Calculated properties

Task: estimate the DFT (r2SCAN) result for Zr67Cu33 metallic glass (at.%) (remark: a learned potential made the glass; this method failed its lab check).
Answer: overall thermal conductivity λ at 300 K 5.22 W/mK, electron thermal conductivity at 300 K 4.60 W/mK and lattice thermal conductivity at 300 K 0.62 W/mK

Task: estimate the r2SCAN+rVV10 result for monoclinic GeSeS (P21/c, monoclinic).
Answer: Ge 4s orbital occupancy per atom 1.2, occupied Ge 4s band center relative to the valence band maximum -9.51 eV, Ge 4p orbital occupancy per atom 2.2, Se 4p orbital occupancy per atom 4.3, occupied Se 4p band center relative to the valence band maximum -1.97 eV and S 3p orbital occupancy per atom 4.5

Task: estimate the DFT (r2SCAN) result for fcc Fe (Fm-3m).
Answer: ΔHf 0.1 eV per atom

Task: estimate the DFT (r2SCAN) result for tetragonal Sr3AlO4F (I4/mcm, tetragonal).
Answer: C11 155 GPa, C12 65.5 GPa, C13 65.8 GPa, C33 206 GPa, C44 71.6 GPa and C66 61.8 GPa

Task: estimate the DFT (r2SCAN) result for the (001) facet of orthorhombic Zr6O2N (Pnnm, orthorhombic).
Answer: E_surf 1.8 J m⁻²

Q: What does hybrid DFT (HSE06) give for triclinic Ag(C2H6N2S)(CN) (P-1, triclinic)?
A: The high-frequency dielectric constant is 3.06, the optical index n is 1.75, the optical birefringence is 0.258, the sub-gap reflectivity R is 0.074 and the electronic contribution to the polarizability is 15.1 Å³ per formula unit.

Q: What does r2SCAN+U shifted to the HSE06 gap give for tetragonal Ba2CeUO6 (I4/m, tetragonal)?
A: The optical absorption edge at 1 μm⁻¹ (direct transitions only) is 3.09 eV, the calculated optical absorption onset relative to Eg is 0.40 eV, the optical absorption edge at 10 μm⁻¹ (direct transitions only) is 6.29 eV, the direct-transition absorption coefficient α(589 nm) is 0.00 per μm and the ideal PCE at 0.5 μm absorber thickness (direct transitions only) is 2.1 %.

Q: What does DFT (r2SCAN) give for tetragonal NdAu2Si2 (I4/mmm, tetragonal)?
A: The interband part of Im ε(ω) at a photon energy of 0.5 eV is 5.4, the interband part of Im ε(ω) at a photon energy of 0.75 eV is 21, the interband part of Im ε(ω) at a photon energy of 1 eV is 27, the interband part of Im ε(ω) at a photon energy of 1.25 eV is 26, the interband part of Im ε(ω) at a photon energy of 1.5 eV is 20 and the interband part of Im ε(ω) at a photon energy of 2 eV is 18.

Task: estimate the hybrid DFT (HSE06) result for monoclinic Ba2SrWO6 (P21/c, monoclinic).
Answer: calculated smallest direct band-gap energy Eg,dir 4.47 eV, calculated band gap with SOC 4.37 eV and calculated minimum direct band gap with spin-orbit coupling 4.46 eV

Task: estimate the DFT (r2SCAN) result for orthorhombic ScSiH (Cmcm, orthorhombic).
Answer: magnetic moment per atom 0.0 Bohr magnetons per atom

Q: What does MACE-MPA-0 (machine-learned potential) give for tetragonal Ca2GaNbO6 (I4/m, tetragonal)?
A: The ΔHf is -2.8 eV per atom.

Task: estimate the hybrid DFT (HSE06) result for Na2GeOsO6 (P1).
Answer: calculated smallest direct band-gap energy Eg,dir 1.83 eV